DFT results

Formula	Symmetry	Functional	Net magnetic moment [μB/atom]
As₇Co₁₂La₂	P6̄, No. 174	r2SCAN	0.5
AcCoCsF₆	Imma, No. 74	r²SCAN+U	0.0